Calculated properties

- Ba3Sc4O9 (P-31c): HSE06 hybrid DFT unit cell volume (Z = 2) 458.6 Å³, volume per atom 14.33 Å³
- MnRhCoAl (F-43m): DFT-LDA unit-cell volume 190.4 Å³, number of atoms in the cell 16
- Li4AsCl (R-3m): PET-OMat-S (machine-learned potential) cell volume (hexagonal axes) 353.5 Å³, number of formula units Z 3, volume per atom 19.64 Å³
- TiGe (Cmcm): PET-OMAD-S (machine-learned potential) cell volume 139.0 Å³, number of atoms in the cell 8, volume per atom 17.38 Å³
- LaAl2SiSn (P3m1): DFT (PBEsol) unit cell volume (Z = 1) 119.1 Å³
- Ba2InO4 (I4/mmm): r2SCAN+rVV10 unit cell volume (Z = 2) 234.2 Å³, volume per atom 16.73 Å³
- Pd5Pt7Zn2Al2 (I-42m): DFT (PBEsol) unit cell volume (32 atoms) 460.8 Å³, volume per atom 14.40 Å³
- Cu3HgMnSbO6 (C2): r2SCAN+U unit cell volume 329.5 Å³, number of formula units Z 2
- Co3NiSi8 (C2/m): PET-OMat-S (machine-learned potential) unit cell volume (Z = 2) 308.4 Å³
- Al8Ge (I4/mmm): PET-MAD-S 1.6 (machine-learned potential) unit cell volume 290.8 Å³, number of formula units Z 2
- VWSi4 (C2/m): DFT-LDA cell volume V (Z = 2) 153.1 Å³, volume per atom 12.76 Å³
- Hf2Zr3Ti (P-6m2): r2SCAN meta-GGA conventional cell volume 132.5 Å³, number of formula units Z 1
- cubic Laves phase GdFe2: rev-vdW-DF2 unit cell volume 376.3 Å³, number of formula units Z 8
- NaAlPH (P63mc): r2SCAN meta-GGA conventional cell volume 138.6 Å³, number of atoms in the cell 8
- RaCaOsO6 (P312): r2SCAN meta-GGA cell volume 154.4 Å³, number of formula units Z 1
- SrRhGe3 (I4mm): PET-OMat-S (machine-learned potential) unit cell volume 206.4 Å³, number of atoms in the cell 10, volume per atom 20.64 Å³
- Na5PO4Te (P4/nmm): AM05 cell volume V (22 atoms) 424.9 Å³
- Hf2Ru5GaSi2 (P4/mbm): r2SCAN meta-GGA unit cell volume (Z = 2) 296.2 Å³
- NaSbO3 (R3c): DFT (PBEsol) volume of the conventional unit cell (hexagonal axes, Z = 6) 368.7 Å³, volume per atom 12.29 Å³
- Sc4SeS2 (R-3m): r2SCAN+rVV10 volume of the unit cell (hexagonal axes, Z = 3) 411.8 Å³, volume per atom 19.61 Å³
- Cd2Sn2PAs3 (C2): HSE06 hybrid DFT volume of the unit cell 440.6 Å³, number of formula units Z 2, volume per atom 27.54 Å³
- RbZn2(BO3)Br2 (R32): HSE06 hybrid DFT cell volume (hexagonal axes, Z = 3) 643.7 Å³, volume per atom 23.84 Å³
- Li3Ag4Fe2Cr3O16 (Cm): r2SCAN+U volume of the conventional unit cell 656.9 Å³, number of formula units Z 2
- zinc-blende ZnS: PET-OMAD-S (machine-learned potential) conventional cell volume (8 atoms) 153.8 Å³
- Ca4S3Se (Pm-3m): SCAN+rVV10 cell volume V 190.2 Å³, number of atoms in the cell 8, volume per atom 23.77 Å³
- Sc2PbSnO6 (R-3): MACE-MPA-0 (machine-learned potential) unit cell volume (hexagonal axes, Z = 3) 439.5 Å³, volume per atom 14.65 Å³
- Ag2FeGeSe4 (Pmn21): SevenNet-0 (machine-learned potential) (remark: not the ground state) cell volume 405.2 Å³, number of atoms in the cell 16
- InGaAlP3 (Imm2): DFT (PBE) volume of the unit cell 271.1 Å³, number of atoms in the cell 12
- NbNi2Pt6 (C2/m): r2SCAN meta-GGA unit-cell volume 261.9 Å³, number of atoms in the cell 18
- Ta3Mo3C4 (P3m1): DFT (PBE) volume of the conventional unit cell 247.0 Å³, number of formula units Z 2
- Rb2KFeF6 (P21/c): DFT (PBEsol) conventional cell volume 346.8 Å³, number of formula units Z 2
- Ge4Si5C3 (Pm): GAM unit cell volume 197.2 Å³, number of atoms in the cell 12